Calculated properties

## Cs₄B₆Sb₁₁ (#146)
Boltzmann equation in r2SCAN results
mode-averaged phonon linewidth normalized by frequency at 300 K with the r2SCAN meta-GGA: 3.4 %

## anti-La2O3-type Mg₃N₂, temperature: 300
Boltzmann equation in r2SCAN results
mode-averaged phonon linewidth normalized by frequency at 300 K with the r2SCAN meta-GGA: 10.9 %

## Cu₂FeSnSe₄ (#121)
Boltzmann equation in r2SCAN results
mode-averaged phonon linewidth normalized by frequency at 300 K with the r2SCAN meta-GGA: 2.2 %